- Ti5Cr (#65): DFT (PBEsol) volume of the unit cell 187.2 Å³, number of atoms in the cell 12
- In (#229): MACE-MPA-0 (machine-learned potential) volume of the unit cell (2 atoms) 55.00 Å³